DFT results

Ti-Nb-Hg-In compound Ti2Nb4HgIn (space group Pmmm, orthorhombic); r2SCAN; theoretical density: 8.90 g/cc; energy above the lowest-energy combination of other phases: 71 meV atom⁻¹; DOS(EF): 1.22 per eV per atom
Co3O5B (space group P2/m, monoclinic); r2SCAN+U; theoretical density: 5.37 g/cc; energy above the lowest-energy combination of other phases: 27 meV atom⁻¹
aluminum rhodium oxide Al3RhO6 (space group R-3, rhombohedral); r2SCAN+rVV10; theoretical density: 5.17 g/cc; atomisation energy per atom: 6.13 eV atom⁻¹
cesium technetium bromide Cs2TcBr6 (space group Fm-3m, cubic); r2SCAN+rVV10; theoretical density: 4.66 g/cc; energy above the lowest-energy combination of other phases: -138 meV atom⁻¹; atomisation energy per atom: 3.27 eV atom⁻¹